DFT results

Pm-3n Nb3Ge (111)/R-3m Bi2Te3 (0001) interface; r2SCAN+rVV10 (remark: this method failed a lab check: work of separation); work of separation 2.01 J/m²
Zn6PtMg2 [P-3m1]; DFT (r2SCAN); resistivity times mean free path along worst axis 14.3 ×10⁻¹⁶ Ω m²
IrCo5Sc6 [Cmmm]; DFT (r2SCAN) (remark: metallic, and in good metals electrons carry most of the heat); bulk over shear modulus 1.58; longitudinal sound speed 5.53 km/s; transverse sound speed 3.24 km/s; mean sound speed 3.59 km/s; Debye temperature 427 K; minimum lattice thermal conductivity 1.1 W/(m K)
non-crystalline silicon magnesium titanium oxynitride (Mg/(Si+Mg+Ti) = 0.4, Ti/(Si+Mg+Ti) = 0.06, N/(N+O) = 0.25); a learned potential; density 2.787 g/cm³; number density 81.615 atoms/nm³; mean coordination of the cations 4.369